Simulation summary

With PBEsol, we obtain for tetragonal AuCsBr3 perovskite (I4/mmm, No. 139) (remark: doubtful) a mean first-shell distance at the Br site of 2.472 Å.